non-crystalline Si–Al–Ca–O–N (25 at.% Si, 10.9 at.% Al, 4.4 at.% Ca, 37.6 at.% O and 22.1 at.% N) was studied in r²SCAN+rVV10 (remark: a learned potential made the glass; this method failed its lab check; its conductivities tend to be low), where its AF thermal conductivity at 300 K equals 1.11 W/m-K and its thermal diffusivity (300 K) equals 0.533 mm²/s. non-crystalline Ta23.5Hf3.8Si2.1O70.6 was studied in r²SCAN+rVV10 (remark: a learned potential made the glass; this method failed its lab check; its conductivities tend to be low), where its AF thermal conductivity at 300 K equals 0.670 W/m-K and its thermal diffusivity (300 K) equals 0.304 mm²/s. amorphous In49Sn37Si14 oxide was studied in r²SCAN+rVV10 (remark: a learned potential made the glass; this method failed its lab check; its conductivities tend to be low), where its AF thermal conductivity at 300 K equals 0.708 W/m-K and its thermal diffusivity (300 K) equals 0.298 mm²/s. amorphous Si52La25Ba23 oxide was studied in r²SCAN+rVV10 (remark: a learned potential made the glass; this method failed its lab check; its conductivities tend to be low), where its AF thermal conductivity at 300 K equals 0.516 W/m-K and its thermal diffusivity (300 K) equals 0.281 mm²/s. amorphous In76Si13Sn6W5 oxide was studied in r²SCAN+rVV10 (remark: a learned potential made the glass; this method failed its lab check; its conductivities tend to be low), where its AF thermal conductivity at 300 K equals 0.694 W/m-K and its thermal diffusivity (300 K) equals 0.292 mm²/s. amorphous Sn44In29Zn17W10 oxide was studied in r²SCAN+rVV10 (remark: a learned potential made the glass; this method failed its lab check; its conductivities tend to be low), where its AF thermal conductivity at 300 K equals 0.743 W/m-K and its thermal diffusivity (300 K) equals 0.303 mm²/s. Within r²SCAN+rVV10, non-crystalline GaGeSe (atomic ratio Ga:Ge:Se = 10:15:75) (remark: a learned potential made the glass; this method failed its lab check; its conductivities tend to be low) is found to have an AF thermal conductivity at 300 K of 0.138 W/m-K and a thermal diffusivity (300 K) of 0.105 mm²/s. non-crystalline Sn11.3Zn11.3In10.9Ge5.4O61.1 was studied in r²SCAN+rVV10 (remark: a learned potential made the glass; this method failed its lab check; its conductivities tend to be low), where its AF thermal conductivity at 300 K equals 0.740 W/m-K and its thermal diffusivity (300 K) equals 0.296 mm²/s. non-crystalline Hf–Y–O–N (29.7 at.% Hf, 8.4 at.% Y, 41.5 at.% O and 20.4 at.% N) was studied in r²SCAN+rVV10 (remark: a learned potential made the glass; this method failed its lab check; its conductivities tend to be low), where its AF thermal conductivity at 300 K equals 0.805 W/m-K and its thermal diffusivity (300 K) equals 0.333 mm²/s. non-crystalline AsSeS (atomic ratio As:Se:S = 25:70:5) was studied in r²SCAN+rVV10 (remark: a learned potential made the glass; this method failed its lab check; its conductivities tend to be low), where its AF thermal conductivity at 300 K equals 0.139 W/m-K and its thermal diffusivity (300 K) equals 0.105 mm²/s. non-crystalline Ti29.9Bi4.1O66 was studied in r²SCAN+rVV10 (remark: a learned potential made the glass; this method failed its lab check; its conductivities tend to be low), where its AF thermal conductivity at 300 K equals 1.09 W/m-K and its thermal diffusivity (300 K) equals 0.421 mm²/s. amorphous Hf58Y33Si9 oxynitride with 22% N was studied in r²SCAN+rVV10 (remark: a learned potential made the glass; this method failed its lab check; its conductivities tend to be low), where its AF thermal conductivity at 300 K equals 0.802 W/m-K and its thermal diffusivity (300 K) equals 0.335 mm²/s. non-crystalline Si–Zr–O–N (28.9 at.% Si, 8.1 at.% Zr, 40.9 at.% O and 22 at.% N) was studied in r²SCAN+rVV10 (remark: a learned potential made the glass; this method failed its lab check; its conductivities tend to be low), where its AF thermal conductivity at 300 K equals 0.855 W/m-K and its thermal diffusivity (300 K) equals 0.433 mm²/s. non-crystalline Zr20.9Y12.4Ti2.1O64.6 was studied in r²SCAN+rVV10 (remark: a learned potential made the glass; this method failed its lab check; its conductivities tend to be low), where its AF thermal conductivity at 300 K equals 1.01 W/m-K and its thermal diffusivity (300 K) equals 0.407 mm²/s. amorphous In74Si18Sn8 oxide was studied in r²SCAN+rVV10 (remark: a learned potential made the glass; this method failed its lab check; its conductivities tend to be low), where its AF thermal conductivity at 300 K equals 0.705 W/m-K and its thermal diffusivity (300 K) equals 0.294 mm²/s. amorphous Si85Ca15 oxynitride with 52% N was studied in r²SCAN+rVV10 (remark: a learned potential made the glass; this method failed its lab check; its conductivities tend to be low), where its AF thermal conductivity at 300 K equals 1.07 W/m-K and its thermal diffusivity (300 K) equals 0.535 mm²/s.